First-principles data

chalcopyrite ZnSiP2 [I-42d] by G0W0@r2SCAN → electron Fermi-surface complexity factor from one-shot GW 1.4, m$_e$* (G0W0, lightest direction) 0.29 m₀, G0W0 electron effective mass along the heaviest direction 0.76 m₀, assured N$_v$*K* for electrons from one-shot GW 1.2, assured m*$_{DOS}$,e (G₀W₀) 0.42 m₀